DFT results

Ba2BiO3I (P2/m) / r2SCAN+rVV10 / magnetic moment per formula unit 0.00 μB
Zr2FeRh (#123) / HSE06 (remark: other calculations of this phase find no net moment) / magnetic moment per formula unit 1.60 μB
WMo3Se8 (#194) / r2SCAN+rVV10 / magnetic moment per formula unit 0.00 μB
La2FeSn4 (Amm2) / r2SCAN / magnetic moment per formula unit 0.00 μB
RePt3S6Se2 (#10) / LDA (VWN) (remark: another spin order may be lower) / magnetic moment per formula unit 0.68 μB
MnFePtNi9 (#99) / WC (remark: another spin order may be lower) / magnetic moment per formula unit 11.82 μB
Ba4Mn2PtO10 (#64) / r2SCAN+U / magnetic moment per formula unit 0.00 μB
CeN (Fm-3m) / B3LYP (remark: in its own antiferromagnetic order) / magnetic moment per formula unit 0.00 μB
CaCd2In (#123) / PBEsol / magnetic moment per formula unit 0.00 μB
V2B2O5 (#2) / r2SCAN+U / magnetic moment per formula unit 0.00 μB
EuCuScTe3 (Cmcm) / r2SCAN+rVV10 / magnetic moment per formula unit 7.00 μB
Zr6CuGa (Pm-3) / r2SCAN / magnetic moment per formula unit 0.00 μB
CaCdSb2 (#11) / r2SCAN+rVV10 / magnetic moment per formula unit 0.00 μB
Rh2Co8Ni (C2/m) / SOGGA11 (remark: another spin order may be lower) / magnetic moment per formula unit 15.12 μB
Fe2SeTe (#187) / PBE (remark: another spin order may be lower) / magnetic moment per formula unit 4.45 μB
Cs2CoNiCl6 (P-3m1) / r2SCAN (remark: another spin order may be lower) / magnetic moment per formula unit 5.0 μB